When Sm3Os2O10 (P-1) is calculated with r2SCAN, the volume of the conventional unit cell (Z = 1) is 185.5 Å³.
When Ti3Ga (Pm-3n) is calculated with PET-OMAD-S (machine-learned potential), the unit cell volume is 124.7 Å³ and the number of formula units Z is 2.
We ran SCAN on Sn3Ge2 (Cm) and found that its cell volume is 603.6 Å³ and its number of formula units Z is 4.
We ran r2SCAN on Ca2In (P63/mmc) and found that its cell volume V (Z = 2) is 190.2 Å³.
When La2Pd3AgSi4 (P-4m2) is calculated with r2SCAN, the cell volume V (10 atoms) is 186.8 Å³.
We ran TM on CaAlGaPo4 (I222) and found that its unit cell volume is 454.3 Å³ and its number of atoms in the cell is 14.
We ran PET-OMat-S (machine-learned potential) on lutetium(III) fluoride (P-3m1) and found that its unit cell volume (Z = 1) is 55.29 Å³ and its volume per atom is 13.82 Å³.
We ran PET-OMat-S (machine-learned potential) on Ti8Fe6IrRh (I4/mmm) and found that its unit cell volume (Z = 2) is 431.0 Å³ and its volume per atom is 13.47 Å³.
When HfTiW6 (Cmmm) is calculated with HSE06, the unit cell volume is 259.9 Å³ and the number of formula units Z is 2.
We ran PBEsol on TiTaCu2Ge4 (P4mm) and found that its volume of the unit cell (Z = 1) is 117.3 Å³.
We ran PBEsol on Sn3Ge2Si3 (P3m1) and found that its volume of the unit cell is 205.6 Å³ and its number of formula units Z is 1.
We ran PBEsol+D3(BJ)-ATM on In2Ga2SbP3 (Cmm2) and found that its unit cell volume is 384.5 Å³, its number of atoms in the cell is 16 and its volume per atom is 24.03 Å³.
We ran RPBE on LaFe2Ge2 (I4/mmm) and found that its unit cell volume is 178.5 Å³ and its number of formula units Z is 2.
When NaZr2VF11 (C2/m) is calculated with r2SCAN, the conventional cell volume (30 atoms) is 433.2 Å³ and the volume per atom is 14.44 Å³.
We ran r2SCAN on FeCo4 (R-3m) and found that its unit-cell volume (hexagonal axes) is 167.1 Å³ and its number of atoms in the cell is 15.
We ran r2SCAN on CuTa2Se4 (Pmn21) and found that its conventional cell volume is 287.4 Å³ and its number of atoms in the cell is 14.
When Sr2Ni2Sn2N (C2/m) is calculated with r2SCAN, the unit cell volume (Z = 2) is 302.8 Å³.
When AlFeCo2 (P4/mmm) is calculated with PBEsol, the unit cell volume (4 atoms) is 44.49 Å³ and the volume per atom is 11.12 Å³.
We ran LDA on CdSr2PtO5 (Immm) and found that its unit cell volume is 251.4 Å³, its number of formula units Z is 2 and its volume per atom is 13.97 Å³.
When NiFe (Pm-3m) is calculated with PBEsol, the unit-cell volume is 22.27 Å³ and the number of formula units Z is 1.
When Li3CoAl9Si5 (P-62m) is calculated with PBE, the volume of the conventional unit cell (18 atoms) is 290.2 Å³ and the volume per atom is 16.12 Å³.
We ran PBE on Ga2AlAs2Sb (P3m1) and found that its unit cell volume (6 atoms) is 157.0 Å³.
We ran PBEsol on BaHfSe3 (P63/mmc) and found that its conventional cell volume is 270.8 Å³ and its number of atoms in the cell is 10.
We ran PBEsol on Au3Sb (Pmmn) and found that its cell volume V (8 atoms) is 154.3 Å³.
When Mg8Sc15RhO32 (R-3m) is calculated with r2SCAN0, the unit cell volume (hexagonal axes, Z = 3) is 1967 Å³.
We ran PBEsol on Li2Al2TeSe3 (C2) and found that its unit cell volume is 390.4 Å³, its number of formula units Z is 2 and its volume per atom is 24.40 Å³.
We ran GFN1-xTB (tight binding) on Ge3Si (R3m) and found that its unit cell volume (hexagonal axes) is 284.8 Å³, its number of formula units Z is 3 and its volume per atom is 23.73 Å³.
When CaCu5-type LaCo5 is calculated with r2SCAN, the cell volume is 88.02 Å³ and the number of atoms in the cell is 6.
When chromium heminitride (P63/mmc) is calculated with PBEsol, the volume of the unit cell is 54.32 Å³, the number of formula units Z is 2 and the volume per atom is 9.053 Å³.
When KNaO (Cmce) is calculated with LDA, the cell volume is 436.9 Å³, the number of atoms in the cell is 24 and the volume per atom is 18.20 Å³.
We ran SevenNet-l3i5 (machine-learned potential) on BaPbAl4O8 (Pm) and found that its cell volume V (Z = 1) is 212.0 Å³ and its volume per atom is 15.14 Å³.
When Mg4SnN4 (P-43m) is calculated with PET-OMAD-S (machine-learned potential), the volume of the unit cell (Z = 1) is 118.1 Å³ and the volume per atom is 13.12 Å³.